compound & space group & case & method & remark & result \\
\hline
monoclinic ordered AuTe0.5S0.5 & Cm, No. 8 & free holes & HSE06+SOC & - & highest power factor over relaxation time (300 K) 9.4 ×10¹⁰ W/(m K² s); highest power factor over relaxation time (600 K) 26 ×10¹⁰ W/(m K² s); highest power factor over relaxation time (900 K) 40 ×10¹⁰ W/(m K² s) \\
monoclinic C14H8O3 & C2/c, No. 15 & - & r2SCAN+SOC & - & valence spin splitting 0.00 meV; valence spin splitting coefficient α 0.00 eV Å; conduction spin splitting 0.00 meV; conduction spin splitting coefficient α 0.00 eV Å \\
trigonal Mg2CdZnO4 & P3m1, No. 156 & (11-20) slab, 8.3-Å-thick slab & LDA & - & computed band gap 1.36 eV \\
D022 titanium trialuminide & - & - & r²SCAN & without LO-TO splitting & top optical phonon 361 cm-1 \\
Ir4Co & - & thin (0001)-oriented layer, approximately 11 Å thick, {111} in cubic notation, with ruthenium replacing the outermost iridium & HSE & - & net moment 0.44 μB/atom \\
monoclinic Ta4Nb3Au2 & C2/m, No. 12 & - & r²SCAN & - & elastic constant (C44) 76.2 GPa; elastic constant (C55) 75.6 GPa; elastic constant (C66) 76.6 GPa; elastic constant (C15) -18.9 GPa; elastic constant (C25) 1.9 GPa; elastic constant (C35) 12.7 GPa \\
rhombohedral Na3VS3Se & R3m, No. 160 & lattice fixed to that of Ag3VS3Se & DSH & - & computed band gap 4.71 eV \\
Cu2HgGeSe2S2 & C2 & Se vacancy, in the growth that favours it most & r2SCAN with HSE06 band edges & - & formation energy with Fermi level in mid gap 1.32 eV \\
monoclinic Ba2ZnV2O8 & P21/c, No. 14 & - & SCAN & - & energy of formation -2.86 eV/atom \\
orthorhombic Nb3Co4Ge4 & Immm, No. 71 & - & PET-OMat-S (machine-learned potential) & - & shear modulus (Hill average) 85.15 GPa; Young's modulus (Hill average) 221.9 GPa; Poisson's ratio (Hill average) 0.303; longitudinal speed of sound in a polycrystal 5.911 km/s; transverse speed of sound in a polycrystal 3.144 km/s; elastic Debye temperature 432.9 K \\
monoclinic La6Ru3Bi & P21/m, No. 11 & - & r²SCAN & - & computed band gap with spin-orbit coupling 0.00 eV \\
hexagonal PbTe (lead monotelluride) & P63/mmc, No. 194 & [11-20] axis strained uniaxially by +1.6% & HSE & - & lowest optical phonon at the zone centre (negative if imaginary) -28.07 cm⁻¹ \\
SnVO(PO4) & P-1 & at 600 K & r2SCAN+U & - & median free path (heat carriers) 2.4 nm; median speed (heat carriers) 2.4 km/s; median lifetime (heat carriers) 1.1 ps \\
hexagonal TiMn6Ge6 & P6/mmm, No. 191 & - & r²SCAN & - & resistivity times mean free path along worst axis 31.2 ×10⁻¹⁶ Ω m²; spin polarisation of current 39 % \\
cubic CdS(111)A on top of Ag2BaSnS4(100) & - & - & r2SCAN+rVV10 & - & work of separation 0.521 J/m²; shortest distance across 2.10 Å; interface dipole -0.0739 eV \\
orthorhombic SrSi6 & Cmcm, No. 63 & - & r²SCAN & - & mean on site force constant (Sr) 59 N/m; mean on site force constant (Si) 148 N/m \\
tetragonal LaAg2GeSi & I4mm, No. 107 & - & SevenNet-l3i5 (machine-learned potential) & - & lowest optical phonon at the zone centre (negative if imaginary) 68.84 cm⁻¹ \\
monoclinic Ca3AsP & P21/c, No. 14 & - & r2SCAN+rVV10 & - & hole mass (along b) 0.43 m_e; hole mass (at 3° from the normal to the bc plane) 2.6 m_e; hole mass (at 3° from c) 3.8 m_e \\
MgRh4Ga3 & R-3m & - & r²SCAN & - & electron phonon coupling lambda 0.07; three lowest branches share of lambda 27 %; superconducting temperature 0.00 K; superconducting temperature anisotropic 0.00 K; Sommerfeld coefficient with phonon enhancement 4.5 mJ/(K² mol of formula units); states of both spins at Fermi level 0.22 per eV per atom \\
TiSi2-type titanium digermanide & - & (100) plane strained biaxially by +2% & HSE & - & density of states within about 0.2 eV of the Fermi level 0.301 states/eV per atom; energy relative to the unstrained cell 11.78 meV/atom; mean in-plane stress, positive in tension 5.588 GPa \\
LaRh2GaSi & I4mm & - & r²SCAN & - & unscreened plasma energy of free electrons 4.36 eV; least unscreened plasma energy over polarisations 3.42 eV; lowest plasmon 14.28 eV; sunlight absorbed by an opaque piece 45 %; daylight through a 10 nm film 31 %; width of hyperbolic range 0.00 eV \\
monoclinic Ba5SrS6 & C2/m, No. 12 & free holes & r2SCAN+SOC & - & Seebeck coefficient at 600 K (doping 1e+18 per cm³) 741 μV/K; Seebeck coefficient at 600 K (doping 1e+19 per cm³) 543 μV/K; Seebeck coefficient at 600 K (doping 1e+20 per cm³) 349 μV/K; Seebeck coefficient at 600 K (doping 1e+21 per cm³) 172 μV/K \\
orthorhombic VNiPt & Pmmn, No. 59 & - & r²SCAN & - & states at the Fermi level 0.69 per eV per atom \\
BaSnS3 & Pnma & (010) surface, 3.9 Å film & LDA & - & surface electron affinity 3.65 eV \\